1. GaIn2N6Sc3 (space group P31m): PET-OMAD-S (machine-learned potential) unit-cell volume 168.3 Å³, number of atoms in the cell 12, volume per atom 14.02 Å³
2. C2MoSiTi2 (space group P63mc): DFT-PBE unit-cell volume (Z = 2) 143.2 Å³
3. NbNiCd (space group F-43m): TM unit-cell volume (Z = 4) 208.9 Å³, volume per atom 17.40 Å³
4. VRuIrGa (space group F-43m): DFT-r2SCAN unit-cell volume 217.4 Å³, number of formula units Z 4
5. Fr6SeTe2 (space group Immm): r2SCAN+rVV10 unit-cell volume 1034 Å³, number of atoms in the cell 18, volume per atom 57.42 Å³
6. Fe3MnTe4 (space group P-42m): PET-OMat-S (machine-learned potential) unit-cell volume (8 atoms) 185.9 Å³
7. C49 zirconium disilicide: PET-OMAD-S (machine-learned potential) unit-cell volume 195.6 Å³, number of formula units Z 4
8. SnZn4Te5 (space group P3m1): DFT (LDA) unit-cell volume 596.7 Å³, number of atoms in the cell 20
9. AlCo3YZr (space group R3m): vdW-DF3-opt1 unit-cell volume (hexagonal axes) 264.3 Å³, number of atoms in the cell 18, volume per atom 14.69 Å³
10. Al2Rh2Si (space group P-3m1): HISS unit-cell volume (Z = 1) 72.51 Å³
11. orthorhombic SiS2 (space group Ibam): HSE06+D3 unit-cell volume (12 atoms) 313.2 Å³
12. Ga2GeMgN4 (space group P-42m): DFT-r2SCAN unit-cell volume 92.08 Å³, number of atoms in the cell 8
13. O6P2Ra (space group P-31m): DFT-PBEsol unit-cell volume (Z = 1) 109.3 Å³
14. FeNi (space group R-3m): EAM (force field) unit-cell volume (hexagonal axes) 135.3 Å³, number of formula units Z 6
15. HfNbSbZr (space group I4/mmm): DFT-HSE06 unit-cell volume (16 atoms) 331.7 Å³, volume per atom 20.73 Å³
16. Sn2BiTaO6 (space group R-3): DFT-PBEsol unit-cell volume (hexagonal axes) 433.0 Å³, number of atoms in the cell 30, volume per atom 14.43 Å³
17. ScZn2S3F (space group P-6m2): optB88-vdW unit-cell volume 111.7 Å³, number of formula units Z 1, volume per atom 15.95 Å³
18. MgSiN2 (space group Cm): DFT-r2SCAN unit-cell volume 170.0 Å³, number of atoms in the cell 16
19. WZrSiGe3 (space group C2): PET-OMat-S (machine-learned potential) unit-cell volume (Z = 2) 196.2 Å³
20. Bi3LaO6 (space group P2/c): DFT-r2SCAN unit-cell volume 371.2 Å³, number of atoms in the cell 20
21. Ag2Be9S10 (space group P-4m2): DFT-r2SCAN unit-cell volume (21 atoms) 312.3 Å³
22. Ge5Ni2SiSr2 (space group Amm2): DFT-PBEsol unit-cell volume 365.2 Å³, number of atoms in the cell 20, volume per atom 18.26 Å³
23. Br3PtS4SbSi (space group P-1): r2SCAN+rVV10 unit-cell volume 511.6 Å³, number of formula units Z 2
24. AlZn2 (space group P-3m1): DFT-PBEsol unit-cell volume (3 atoms) 44.79 Å³
25. Sr4AlGa5 (space group Amm2): DFT-r2SCAN unit-cell volume (20 atoms) 564.1 Å³
26. Li2HfF6 (space group P-31m): DFT-HSE06 unit-cell volume (9 atoms) 100.1 Å³
27. wurtzite indium(III) antimonide (space group P63mc): DFT-PBE unit-cell volume (Z = 2) 146.1 Å³
28. CuAlSe2 (space group Pmc21): HSE06+D3 unit-cell volume (8 atoms) 167.8 Å³
29. BrF2Sb (space group P21/c): r2SCAN+D4 unit-cell volume 388.8 Å³, number of atoms in the cell 16, volume per atom 24.30 Å³
30. AsO7P2Rb (space group P-1): DFT-r2SCAN unit-cell volume (Z = 2) 358.8 Å³, volume per atom 16.31 Å³
31. Cs2CdZnSc2Se3S3 (space group Amm2): DFT-r2SCAN unit-cell volume (24 atoms) 662.9 Å³
32. AlB2-type titanium diboride: DFT-PBEsol unit-cell volume 25.13 Å³, number of formula units Z 1